DFT results

Crystal & Space group & Case & Theory & Result \\
\hline
orthorhombic CoFe2B2 & Immm, #71 & 15 GPa & DFT (PBEsol) & maximum first-shell Fe–neighbour separation r_max 2.682 angstrom; ΔV/V0 -4.818 % \\
orthorhombic Pd4RuFe5 & Cmmm, #65 & -3% equibiaxial strain in (100) & DFT (PBEsol) & maximum first-shell Fe–neighbour separation r_max 2.712 angstrom; out-of-plane strain normal to (100) 3.621 % \\